crystal  symmetry  functional  mean hole mass [mₑ]
Zn2SnSiN4  Pc  r²SCAN, averaged at 300 K, over all directions  1.13
InAl2N3  Cmc21, orthorhombic  r²SCAN, averaged at 300 K, over all directions  1.61
Lu2GeI2  R-3m, rhombohedral  r²SCAN, averaged at 300 K, over all directions  0.83